First-principles data

r2SCAN+U predicts that the (110) face of orthorhombic tin vanadium oxide (SnVO4) [Cmmm] (O-terminated, with Sn beneath, from the bulk band edges) has a surface ionization energy of 7.55 eV. r2SCAN meta-GGA gives the (100) face of monoclinic silver tin fluoride (AgSnF5) [C2/c] (F-terminated, with F and AgSnF beneath, from the bulk band edges) a surface ionization energy of 7.83 eV. HSE06 hybrid DFT gives the (110) face of cubic Fr-Bi compound Fr3Bi [Fm-3m] (d_slab = 6.6 Å) (remark: doubtful: this k-mesh is coarse for a metal) a surface ionization energy of 2.05 eV. r2SCAN+rVV10 predicts that the (100) face of orthorhombic mercury beryllium telluride (Hg2BeTe3) [Cmc21] has a surface ionization energy of 5.22 eV. r2SCAN+rVV10 predicts that the (102) face of tetragonal Ga4GeAs2Te [I-42m] has a surface ionization energy of 5.01 eV. HISS gives the (010) surface of Cu2CdSiS3Se [Cm] (3.9 Å film) a surface ionization energy of 6.66 eV. r2SCAN+D3(BJ)-ATM predicts that the (010) face of monoclinic strontium calcium sulfide (SrCa5S6) [C2/m] (d_slab = 6.0 Å) has a surface ionization energy of 4.21 eV. HSE06 hybrid DFT predicts that the (101) face of monoclinic Mg3Te2Se [Cc] (Mg-terminated, with MgTe2Se beneath, from the bulk band edges) has a surface ionization energy of 6.38 eV. r2SCAN meta-GGA predicts that the (111) face of monoclinic Mg3PtO2(BO3)2 [C2/m] (O-terminated, with a half layer of Mg2B2, 2 O, O and MgPt beneath, from the bulk band edges) has a surface ionization energy of 6.89 eV. HSE06 hybrid DFT predicts that the (001) face of tetragonal calcium magnesium telluride (Ca3MgTe4) [P4/mmm] (CaTe-terminated, with CaTe and CaTe beneath, from the bulk band edges) has a surface ionization energy of 4.77 eV. HSE06 hybrid DFT gives the (100) surface of LiMn2O4 [C2/m] (ending in Mn2O4 over Li, from the bulk band edges) a surface ionization energy of 7.30 eV. r2SCAN meta-GGA predicts that the (01-12) face of trigonal barium cadmium niobium oxide (Ba3CdNb2O9) [P-3m1] has a surface ionization energy of 5.69 eV.